Computed values

r²SCAN run on Ru2CrGe (space group P4/mmm) finished: mean interband ε2 from 800 to 2500 nm = 31
r²SCAN run on Ca2Au9Ga3 (space group C222) finished: mean interband ε2 from 800 to 2500 nm = 62
r²SCAN run on tetragonal Ir5BeGa4 (space group P4/mmm) finished: mean interband ε2 from 800 to 2500 nm = 20
r²SCAN run on tetragonal MgPd4PtSb (space group P4/mmm) finished: mean interband ε2 from 800 to 2500 nm = 34
r²SCAN run on orthorhombic ZrZn (space group Pnma) finished: mean interband ε2 from 800 to 2500 nm = 37
r²SCAN run on tetragonal Sc3Cu2In (space group P4/mmm) finished: mean interband ε2 from 800 to 2500 nm = 16
r²SCAN run on MgAu8In2 (space group C2/m) finished: mean interband ε2 from 800 to 2500 nm = 52
r²SCAN run on tetragonal Ag6AlSn (space group P4/mmm) finished: mean interband ε2 from 800 to 2500 nm = 32
r²SCAN run on tetragonal ScMnCoSi2 (space group I-4m2) finished: mean interband ε2 from 800 to 2500 nm = 30
r²SCAN run on tetragonal GdOs2GeSi (space group I4mm) finished: mean interband ε2 from 800 to 2500 nm = 21
r²SCAN run on orthorhombic DyRuSi (space group Pnma) finished: mean interband ε2 from 800 to 2500 nm = 27
r²SCAN run on cubic PuRh3 (space group Pm-3m) finished: mean interband ε2 from 800 to 2500 nm = 40